With r²SCAN+rVV10, we obtain for La2SnP [Cmcm, orthorhombic] a worst-axis ρ0λ of 65.7 ×10⁻¹⁶ Ω m².
With DFT (r2SCAN), we obtain for La2AlSn2 [C2/m, monoclinic] a worst-axis ρ0λ of 100 ×10⁻¹⁶ Ω m².
With DFT (r2SCAN), we obtain for Y3Au2Sn4 [C2/m, monoclinic] a worst-axis ρ0λ of 32.2 ×10⁻¹⁶ Ω m².
With r²SCAN+U, we obtain for Ba3Mn2PuO9 [P-3m1, trigonal] a worst-axis ρ0λ of 458 ×10⁻¹⁶ Ω m² and a current spin polarisation P of 100 %.
With r²SCAN+rVV10, we obtain for CaMnC [P4/nmm] a worst-axis ρ0λ of 299 ×10⁻¹⁶ Ω m².
With DFT (r2SCAN), we obtain for Mg6Au5Zn [Immm, orthorhombic] a worst-axis ρ0λ of 11.3 ×10⁻¹⁶ Ω m².
With r²SCAN+rVV10, we obtain for CH3NH3InI3 [Pm, monoclinic] a worst-axis ρ0λ of 95.5 ×10⁻¹⁶ Ω m².
Calculations on Mg2HfFe9 [R-3m] with DFT (r2SCAN) yield a worst-axis ρ0λ of 16.8 ×10⁻¹⁶ Ω m² and a current spin polarisation P of 64 %.
Calculations on Ca3RhN3 [Cmcm, orthorhombic] with DFT (r2SCAN) yield a worst-axis ρ0λ of 341 ×10⁻¹⁶ Ω m².
With DFT (r2SCAN), we obtain for Pd5AgGe2 [Immm] a worst-axis ρ0λ of 18.8 ×10⁻¹⁶ Ω m².
Calculations on LaPdGa [Pnma, orthorhombic] with DFT (r2SCAN) yield a worst-axis ρ0λ of 30.8 ×10⁻¹⁶ Ω m².
Calculations on V4PdPt5 [P4/mmm, tetragonal] with DFT (r2SCAN) yield a worst-axis ρ0λ of 28.7 ×10⁻¹⁶ Ω m².